Calculated properties

PET-MAD-S 1.6 (machine-learned potential) predicts that sphalerite-type CdTe (+2% (001) biaxial strain) has a min. optical phonon freq. at Γ (imag. as negative) of 129.0 cm⁻¹.
MACE-MPA-0 (machine-learned potential) predicts that the cobalt manganese phosphide CoMnP [P-62m] has a min. optical phonon freq. at Γ (imag. as negative) of 130.7 cm⁻¹.